At the r2SCAN level, YMgInGe2 (P3m1, trigonal) shows a formation energy of -0.55 eV atom⁻¹. According to r2SCAN, Zr5Ga3O (P6_3/mcm, hexagonal) has a mean Bader basin volume V_Bader of Zr of 15.7 Å3, a mean Bader basin volume V_Bader of Ga of 23.5 Å3 and a mean Bader basin volume V_Bader of O of 11.3 Å3. According to r2SCAN, Ba2GdO3Br (P4/nmm) has an electron effective mass of 0.80 m_e. According to r2SCAN, Sr2Hf7O16 (R-3) (at 600 K) has a lattice thermal conductivity (kL) of 3.2 W/mK, a phonon thermal conductivity of the isotopically pure crystal of 3.2 W/mK, a lattice thermal conductivity including grain-boundary scattering (100 nm grains) of 2.6 W/mK, a thermal diffusivity of the lattice of 1.0 mm²/s, an isochoric heat capacity Cv of 3.08 MJ/(m³ K) and an anharmonic linewidth/frequency (heat-capacity-weighted, %) of 5.1. According to r2SCAN, SrPdGa2 (R-3m, rhombohedral) has a mean atomic volume of 22.6 Å³ per atom. At the r²SCAN+rVV10 level, VSb3Se8 (R-3m, rhombohedral) (temperature: 600 K) shows a median vg of heat-carrying phonons along the κ_max direction of 1.9 km/s and a median relaxation time of heat-carrying phonons along the highest-κ direction of 9.8 ps. According to r²SCAN+rVV10, Rb3KCu2Sb2 (Pm, monoclinic) has an energy separation between the two highest valence bands of 0.32 eV. According to r2SCAN, Sc2Pt2SbAs (Pm, monoclinic) has an electron effective mass of 0.08 m_e. According to r²SCAN + SOC, holes in MgZr4O9 (C2/m) (remark: The holes are so heavy that they may hop rather than move in bands, which the calculation assumes) has a thermopower at 600 K for a doping level of 1e+18 cm⁻³ of 726 μV K⁻¹, a thermopower at 600 K for a doping level of 1e+19 cm⁻³ of 528 μV K⁻¹, a thermopower at 600 K for a doping level of 1e+20 cm⁻³ of 331 μV K⁻¹ and a thermopower at 600 K for a doping level of 1e+21 cm⁻³ of 147 μV K⁻¹. According to r2SCAN, an YAl2Ge2(10-10) slab (P-3m1, trigonal) (Y termination above AlGe and, on the other side, AlGe termination above AlGe) has a surface energy averaged over both terminations of 0.98 J/m^2 and an average of the principal surface stresses (mean of both faces, tension positive) of 0.7 N/m. At the r²SCAN + SOC level, SnTa3S6 (P6_3/mcm, hexagonal) (remark: The undoped crystal's own electrons and holes change the coefficient by 10 μV/K or more up to 10²¹ per cm³ at 300 K, up to 10²¹ at 600 K and up to 10²¹ at 900 K, and the second set's often at heavier doping and lower temperature too. Those values hang on the overlap, and on giving electrons and holes the same relaxation time. r2SCAN can close a real gap. HSE06 gives these bands no gap) shows a σ/τ (undoped, 300 K) of 110 ×10¹⁸ per Ω m s, a σ/τ (undoped, 600 K) of 110 ×10¹⁸ per Ω m s and a σ/τ (undoped, 900 K) of 100 ×10¹⁸ per Ω m s. According to G0W0+BSE, NiPtGeO6 (Cm, monoclinic) has a lowest optically allowed excitonic transition energy of 2.380 eV. At the r²SCAN+rVV10 shifted to the HSE06 gap level, C10H18OS4 (P2_1, monoclinic) shows a direct absorption onset at α = 1 μm⁻¹ of 4.44 eV, a calculated absorption threshold measured from the band-gap energy of 0.15 eV, a direct absorption onset at α = 10 μm⁻¹ of 6.41 eV, an optical absorption coefficient for vertical transitions at a wavelength of 589 nm of 0.00 per μm and an ideal solar cell efficiency for a 0.5 μm thick absorber with direct absorption only of 0.0 %. According to r2SCAN, Mg2AlVO6 (R3) has a frequency of the most intense IR-active phonon of 446 cm-1, an intensity of the strongest infrared line of 3143 km/mol, a total IR intensity of 11700 km/mol and a maximum polar-mode LO frequency ωLO of 832 cm-1. According to r2SCAN, perovskite NaMgH3 (temperature: 300 K) has a lattice thermal conductivity (kL) of 6.0 W/mK, a phonon thermal conductivity of the isotopically pure crystal of 6.1 W/mK, a lattice thermal conductivity including grain-boundary scattering (100 nm grains) of 4.1 W/mK, a thermal diffusivity of the lattice of 2.9 mm²/s, an isochoric heat capacity Cv of 2.09 MJ/(m³ K) and an anharmonic linewidth/frequency (heat-capacity-weighted, %) of 3.7. According to LDA, GaAg3 (P-6m2, hexagonal) (in the AuAg3 lattice) (remark: doubtful) has a Fermi velocity averaged over the Fermi surface of 11.54 10⁵ m/s. According to r2SCAN, KZnScS3 (Cmcm, orthorhombic) has a mean Bader basin volume V_Bader of K of 21.3 Å3, a mean Bader basin volume V_Bader of Zn of 12.2 Å3, a mean Bader basin volume V_Bader of Sc of 10.2 Å3 and a mean Bader basin volume V_Bader of S of 30.7 Å3. At the r²SCAN+SOC level, Sr substituting for Ca in Ca2Pd3Zn (R-3m) (1 in 8) shows a density of states N(E) averaged over approximately EF ± 0.4 eV of 0.327 states/eV per atom. According to r2SCAN, V2MoO8 (C2/m, monoclinic) has a c-axis hole mass mh,c of 1.0 m_e and an effective mass of holes in the b direction of 6.1 m_e. At the r2SCAN level, FeAl2 (Fddd, orthorhombic) (temperature: 300 K) shows a 50% thermal conductivity accumulation frequency at 100 nm grain size of 150 cm-1 and a 90% thermal conductivity accumulation frequency at 100 nm grain size of 306 cm-1. According to r2SCAN, K3Ge2Nb3O13 (P-62m, hexagonal) has an energy above the convex hull of 28 meV per atom, an E_coh of 5.64 eV atom⁻¹ and a density ρ of 4.30 g/cc. Experimentally, it has a density of 4.19 g/cm³ (hexagonal, powder). At the r2SCAN level, δ-AuSn (P6_3/mmc, hexagonal) shows a 400–700 nm absorption cross section per volume of a sphere in water in the small-particle limit of 11 μm²/μm³ and a 700–1350 nm absorption cross section per volume of a sphere in water in the small-particle limit of 2.5 μm²/μm³. At the r2SCAN level, Fe2HfIn (Pmma, orthorhombic) shows a n(In 5p) per atom summed over filled states of 2.5 and an indium 5p band centre (filled states only, Fermi level at zero) of -3.24 eV. At the r2SCAN level, V4Mn5Fe (P4/mmm, tetragonal) shows an iron electric field gradient (Vzz) of -0.16 ×10²¹ V/m² and a ηQ(Fe) of 0.00.